Computed values

Compound & Symmetry & Method & Result \\
\hline
monoclinic Ba$_{6}$Y$_{2}$Co$_{4}$O$_{15}$ & P2/c, No. 13 & r²SCAN+U & yttrium electric field gradient (V$_{zz}$) 5.45 ×10²¹ V/m²; EFG asymmetry parameter η at the Y site 0.85 \\
tetragonal Mg$_{2}$Ir$_{4}$In$_{2}$B & I4/mmm, No. 139 & r2SCAN & magnesium electric field gradient (V$_{zz}$) -1.01 ×10²¹ V/m²; EFG asymmetry parameter η at the Mg site 0.00; magnitude of the Mg quadrupole coupling constant 4.84 MHz; frequency of the uppermost Mg NQR line 1.45 MHz; indium electric field gradient (V$_{zz}$) -5.45 ×10²¹ V/m²; EFG asymmetry parameter η at the In site 0.00 \\
tetragonal Mg$_{4}$Ir$_{3}$Cu & I4/mmm, No. 139 & r2SCAN & magnesium electric field gradient (V$_{zz}$) -0.62 ×10²¹ V/m²; EFG asymmetry parameter η at the Mg site 0.50; magnitude of the Mg quadrupole coupling constant 2.96 MHz; frequency of the uppermost Mg NQR line 0.851 MHz; copper electric field gradient (V$_{zz}$) -0.67 ×10²¹ V/m²; EFG asymmetry parameter η at the Cu site 0.00 \\
LiInSnF6 & P-31c & r2SCAN & lithium electric field gradient (V$_{zz}$) -0.044 ×10²¹ V/m²; EFG asymmetry parameter η at the Li site 0.00; magnitude of the Li quadrupole coupling constant 0.043 MHz; frequency of the uppermost Li NQR line 0.021 MHz; indium electric field gradient (V$_{zz}$) 3.31 ×10²¹ V/m²; EFG asymmetry parameter η at the In site 0.00 \\